compound	symmetry	method	remark	magnetic moment [μB/atom]
Zr2Al3C4	P-6m2, No. 187	r²SCAN	-	0.00
Na4SiSe4	Pnma, No. 62	r²SCANh	-	0.00
hexagonal FeInO3	-	r²SCAN+rVV10	-	0.00
tantalum oxynitride	P4/nmm, No. 129	r²SCAN	-	0.00
Eu6PbSnO2	Fm-3m, No. 225	r²SCAN	-	4.20
HfOsAs	P-62m, No. 189	GGA-PBEsol	-	0.00
CrVWO6	P42nm, No. 102	r²SCAN	-	0.00
CaIrGeH	P4/nmm, No. 129	r²SCAN	-	0.00
Pb3O2(CO3)	Pnma, No. 62	r²SCAN	-	0.00
TlSr2NbO6	R-3, No. 148	HSE	-	0.00
Y3Rh2ZnSn3	P-62m, No. 189	r²SCAN	-	0.00
MoTeSO8	P3m1, No. 156	r²SCAN+D4	-	0.00
cesium ferrate(VI)	Pnma, No. 62	r²SCAN+U	the magnetic order is undecided	0.00
MoMnP	Pnma, No. 62	r²SCAN	-	0.00
Si2ClF3	Cm, No. 8	r²SCAN+rVV10	-	0.00
Sr3Mo4O13	I4/mmm, No. 139	r²SCAN	-	0.00
Ta2Nb3Si3B	P63/mcm, No. 193	GGA-PBE	-	0.00
Ag2TcI6	P-31m, No. 162	r²SCAN+rVV10	-	0.00
Na2IrO4	C2/c, No. 15	r²SCAN+rVV10	-	0.00
CoAlF5	Immm	r²SCAN+U	-	0.00
Mg3SbBr3	Pm-3m, No. 221	r²SCAN+rVV10	-	0.00
lithium sodium sulfate	I-4, No. 82	HSE	-	0.00
Ru2Br5Cl13	P1	r²SCAN+rVV10	the magnetic order is undecided	0.20
AlSn2TaO6	R3, No. 146	HSE	-	0.00
β-silver aluminum oxide	-	r²SCAN	-	0.00
Mn2PN3	Cc, No. 9	r²SCAN+rVV10	-	0.00
La4Mg2PtGe3	Immm	GGA-PBE	-	0.00
SrLuInO4	Pnma, No. 62	r²SCAN+rVV10	-	0.00
SrNi2Si2	I4/mmm, No. 139	r²SCAN	-	0.00
Tb2W2Ge2C	C2/m, No. 12	GGA-PBEsol	4f moments left out	0.00
K3Cu3Bi2	R-3m, No. 166	r²SCAN+rVV10	-	0.00
Ag2ScInS4	R-3m	r²SCAN	-	0.00